We ran PET-OMat-S (machine-learned potential) on rhombohedral Ag₂GaY₄Zn (space group R3̄m) and found that its volume of the conventional unit cell (hexagonal axes, 24 atoms) is 568.8 Å³.
When hexagonal Cu₂In₃PdY₃ (space group P6̄2m) is calculated with PET-MAD-S 1.6 (machine-learned potential) (remark: doubtful: it relaxed to a cell whose proportions differ from the given one's by over 8%), the volume of the conventional unit cell is 192.3 Å³, the number of atoms in the cell is 9 and the volume per atom is 21.37 Å³.
When tetragonal AlGaSb₂ (space group P4̄m2) is calculated with PBE, the volume of the conventional unit cell (4 atoms) is 120.5 Å³.
We ran r²SCAN on monoclinic CdGa₄Se₇ (space group C2/c) and found that its volume of the conventional unit cell is 1275 Å³ and its number of atoms in the cell is 48.
When monoclinic AlIn₃P₃Sb (space group Pm) is calculated with r²SCAN, the volume of the conventional unit cell (8 atoms) is 211.9 Å³ and the volume per atom is 26.48 Å³.
We ran PBE+U on monoclinic F₁₁Hf₂MnTl (space group C2/m) and found that its volume of the conventional unit cell (Z = 2) is 498.9 Å³.
When cubic Co₃Hf₁₂Pt (space group Fm3̄) is calculated with r²SCAN, the volume of the conventional unit cell is 1194 Å³ and the number of atoms in the cell is 64.
When cubic perovskite CaCsH₃ is calculated with r2SCANh, the volume of the conventional unit cell (5 atoms) is 97.55 Å³.
We ran r²SCAN on NbW2Mo5 (space group I4/mmm) and found that its volume of the conventional unit cell (Z = 2) is 255.4 Å³.
We ran r²SCAN on Mo3As (space group P4/nmm) and found that its volume of the conventional unit cell is 126.2 Å³ and its number of atoms in the cell is 8.
When hexagonal BaO₆Pa₂ (space group P6₃/mcm) is calculated with r²SCAN, the volume of the conventional unit cell is 340.6 Å³, the number of atoms in the cell is 18 and the volume per atom is 18.92 Å³.
When Ir6Zn3AlGa2 (space group Cmmm) is calculated with SevenNet-0 (machine-learned potential), the volume of the conventional unit cell is 340.2 Å³, the number of formula units Z is 2 and the volume per atom is 14.17 Å³.
When TiVO4 (space group I-4m2) is calculated with PBEsol, the volume of the conventional unit cell (Z = 2) is 131.4 Å³ and the volume per atom is 10.95 Å³.
When W (space group Im-3m) is calculated with RPBE, the volume of the conventional unit cell is 32.67 Å³ and the number of atoms in the cell is 2.
We ran WC on cubic HgTe (space group F4̄3m) and found that its volume of the conventional unit cell is 276.9 Å³ and its number of formula units Z is 4.
When hexagonal FeIn₂Se₆Si (space group P6₃/mcm) is calculated with r2SCAN+rVV10, the volume of the conventional unit cell (Z = 2) is 489.2 Å³.
We ran HSE06 on orthorhombic MgSc₂ (space group Cmcm) and found that its volume of the conventional unit cell is 288.3 Å³ and its number of formula units Z is 4.
We ran r2SCAN+rVV10 on monoclinic CsSe₂Ti (space group C2/c) and found that its volume of the conventional unit cell (16 atoms) is 550.1 Å³.
We ran rVV10 on trigonal HfNbPtSe₆ (space group P3m1) and found that its volume of the conventional unit cell is 214.2 Å³ and its number of atoms in the cell is 9.
When orthorhombic AgPt₃Ti₂ (space group Pma2) is calculated with r²SCAN, the volume of the conventional unit cell is 189.8 Å³ and the number of atoms in the cell is 12.
We ran PET-OMAD-S (machine-learned potential) on rhombohedral Ge₃SiSn₆ (space group R3m) and found that its volume of the conventional unit cell (hexagonal axes, 30 atoms) is 881.6 Å³.
When rhombohedral AgF₃Ni (space group R3̄) is calculated with r2SCAN+U, the volume of the conventional unit cell (hexagonal axes) is 403.8 Å³, the number of atoms in the cell is 30 and the volume per atom is 13.46 Å³.
When Na2CdGe2S6 (space group Fdd2) is calculated with r2SCAN+rVV10, the volume of the conventional unit cell is 2075 Å³ and the number of atoms in the cell is 88.
When tetragonal KLi₂NbS₄ (space group I4̄2m) is calculated with r2SCAN+D3, the volume of the conventional unit cell (16 atoms) is 368.8 Å³.